DFT results

orthorhombic YSc₄Hf intermetallic [Amm2, orthorhombic] / r2SCAN / shear modulus of elasticity 33.6 GPa / modulus of elasticity 84.5 GPa / Poisson's ratio ν 0.26 / ρ_calc 4.84 g cm⁻³ / bulk modulus (K) 58.3 GPa / A^U 0.10
tetragonal La₂MgPt₂ intermetallic [P4/mbm, tetragonal] / r2SCAN / shear modulus of elasticity 25.3 GPa / modulus of elasticity 68.6 GPa / Poisson's ratio ν 0.36 / ρ_calc 9.27 g cm⁻³ / bulk modulus (K) 78.1 GPa / A^U 0.62
ErCoSn [Pnma] / r2SCAN / shear modulus of elasticity 51.5 GPa / modulus of elasticity 127 GPa / Poisson's ratio ν 0.24 / ρ_calc 9.36 g cm⁻³ / bulk modulus (K) 79.3 GPa / A^U 0.20
orthorhombic Ca₂PdO₃ (calcium palladium oxide) [Immm, orthorhombic] / r2SCAN / shear modulus of elasticity 66.3 GPa / modulus of elasticity 169 GPa / Poisson's ratio ν 0.27 / ρ_calc 4.95 g cm⁻³ / bulk modulus (K) 116 GPa / A^U 2.6
cubic AgZn₄Sn intermetallic [F4̄3m, cubic] / r2SCAN / shear modulus of elasticity 7.3 GPa / modulus of elasticity 21.3 GPa / Poisson's ratio ν 0.45 / ρ_calc 7.99 g cm⁻³ / bulk modulus (K) 77.0 GPa / A^U 3.0
CrV2S4 [C2/m] / r2SCAN / shear modulus of elasticity 61.9 GPa / modulus of elasticity 149 GPa / Poisson's ratio ν 0.20 / ρ_calc 4.08 g cm⁻³ / bulk modulus (K) 83.5 GPa / A^U 0.23
orthorhombic Sr₂Rh₂Al intermetallic [Immm, orthorhombic] / r2SCAN / shear modulus of elasticity 27.2 GPa / modulus of elasticity 70.8 GPa / Poisson's ratio ν 0.30 / ρ_calc 5.87 g cm⁻³ / bulk modulus (K) 58.0 GPa / A^U 0.37
tetragonal La₈Ge₅Te [I4̄, tetragonal] / r2SCAN / shear modulus of elasticity 26.9 GPa / modulus of elasticity 68.4 GPa / Poisson's ratio ν 0.27 / ρ_calc 6.33 g cm⁻³ / bulk modulus (K) 50.3 GPa / A^U 0.19
BaCo2(PO4)2 [R-3] / r²SCAN+U / shear modulus of elasticity 47.9 GPa / modulus of elasticity 120 GPa / Poisson's ratio ν 0.25 / ρ_calc 4.66 g cm⁻³ / bulk modulus (K) 68.0 GPa / A^U 0.96
YbP5 [P21] / r2SCAN / shear modulus of elasticity 39.3 GPa / modulus of elasticity 95.5 GPa / Poisson's ratio ν 0.21 / ρ_calc 4.54 g cm⁻³ / bulk modulus (K) 54.7 GPa / A^U 0.29
Bi2FeO5 [P21] / r²SCAN+U / shear modulus of elasticity 40 GPa / modulus of elasticity 95 GPa
tetragonal AlInPd₂Ni₂Zr₂ [P4̄m2, tetragonal] / r2SCAN / shear modulus of elasticity 38.2 GPa / modulus of elasticity 106 GPa / Poisson's ratio ν 0.39 / ρ_calc 8.46 g cm⁻³ / bulk modulus (K) 157 GPa
beta-AlNaO₂ / r²SCAN+rVV10 / shear modulus of elasticity 46 GPa / modulus of elasticity 117 GPa
orthorhombic TmAu₃ intermetallic [Pmmn, orthorhombic] / r2SCAN / shear modulus of elasticity 34.4 GPa / modulus of elasticity 94.3 GPa / Poisson's ratio ν 0.37 / ρ_calc 16.5 g cm⁻³ / bulk modulus (K) 121 GPa / A^U 0.56
orthorhombic Pd₃Ag₃Au₂ intermetallic [Immm, orthorhombic] / r2SCAN / shear modulus of elasticity 42.3 GPa / modulus of elasticity 116 GPa / Poisson's ratio ν 0.37 / ρ_calc 13.1 g cm⁻³ / bulk modulus (K) 143 GPa / A^U 1.1
matlockite (PbClF) [P4/nmm] / r2SCAN / shear modulus of elasticity 21.0 GPa / modulus of elasticity 55.9 GPa / Poisson's ratio ν 0.33 / ρ_calc 7.09 g cm⁻³ / bulk modulus (K) 53.6 GPa / A^U 0.34 [lab value: density 7.16 g/cm³ (matlockite, calculated from measured cell, X-ray cell)]
tetragonal Ca₂Ir₄AlSi₃ (calcium iridium aluminum silicide) [P4̄m2, tetragonal] / r2SCAN / shear modulus of elasticity 61.0 GPa / modulus of elasticity 163 GPa / Poisson's ratio ν 0.33 / ρ_calc 9.42 g cm⁻³ / bulk modulus (K) 161 GPa / A^U 0.18
tetragonal FeCo₂ intermetallic [P4/mmm, tetragonal] / r2SCAN / shear modulus of elasticity 113 GPa / modulus of elasticity 286 GPa
rhombohedral Mn₃Ge₂ (manganese germanide) [R3̄m, rhombohedral] / r2SCAN / shear modulus of elasticity 70 GPa / modulus of elasticity 159 GPa
trigonal Au₂Mn₄CN [P3̄m1, trigonal] / r2SCAN / shear modulus of elasticity 65.6 GPa / modulus of elasticity 169 GPa / Poisson's ratio ν 0.29 / ρ_calc 10.4 g cm⁻³ / bulk modulus (K) 132 GPa / A^U 0.02
orthorhombic Ta₄V₁₃Cr₃B₁₆ (tantalum vanadium chromium boride) [Pmmm, orthorhombic] / r2SCAN / shear modulus of elasticity 204.9 GPa / modulus of elasticity 489 GPa
tetragonal PdLaGeP [P4/nmm, tetragonal] / r2SCAN / shear modulus of elasticity 38.5 GPa / modulus of elasticity 101 GPa / Poisson's ratio ν 0.31 / ρ_calc 6.74 g cm⁻³ / bulk modulus (K) 86.5 GPa / A^U 0.32
monoclinic Zn₃CoFe₈O₁₆ (zinc cobalt iron oxide) [Cm, monoclinic] / r²SCAN+U / shear modulus of elasticity 73 GPa / modulus of elasticity 194 GPa
CaCoSn [P4/nmm] / r²SCAN+rVV10 / shear modulus of elasticity 33.2 GPa / modulus of elasticity 82.9 GPa / Poisson's ratio ν 0.25 / ρ_calc 5.30 g cm⁻³ / bulk modulus (K) 55.1 GPa / A^U 0.59
rhombohedral CsZr₂As₃ (cesium zirconium arsenide) [R3̄m, rhombohedral] / r2SCAN / shear modulus of elasticity 28 GPa / modulus of elasticity 73 GPa
Mg4PdPtGe2 [P-6m2] / r2SCAN / shear modulus of elasticity 50.6 GPa / modulus of elasticity 128 GPa / Poisson's ratio ν 0.27 / ρ_calc 6.38 g cm⁻³ / bulk modulus (K) 88.5 GPa / A^U 0.33
Y3Zr9Pt9Au3Sb16 [R3] / r2SCAN / shear modulus of elasticity 50 GPa / modulus of elasticity 131 GPa
monoclinic Ag₂SiF₈ [C2/m, monoclinic] / r2SCAN / shear modulus of elasticity 14.2 GPa / modulus of elasticity 39.0 GPa / Poisson's ratio ν 0.37 / ρ_calc 4.70 g cm⁻³ / bulk modulus (K) 47.8 GPa / A^U 8.9
Hf3Ge2B4 [P-3m1] / r2SCAN / shear modulus of elasticity 122 GPa / modulus of elasticity 295 GPa
rhombohedral Ni₂O₃ (nickel oxide) [R3̄c, rhombohedral] / r2SCAN / shear modulus of elasticity 87 GPa / modulus of elasticity 231 GPa
rhombohedral Y₂AsO [R3̄m, rhombohedral] / r2SCAN / shear modulus of elasticity 58.9 GPa / modulus of elasticity 149 GPa / Poisson's ratio ν 0.27 / ρ_calc 5.90 g cm⁻³ / bulk modulus (K) 106 GPa / A^U 0.36
monoclinic CuPS₄ [C2/c, monoclinic] / r²SCAN+rVV10 / shear modulus of elasticity 7.4 GPa / modulus of elasticity 19.5 GPa / Poisson's ratio ν 0.31 / ρ_calc 2.56 g cm⁻³ / bulk modulus (K) 11.1 GPa / A^U 21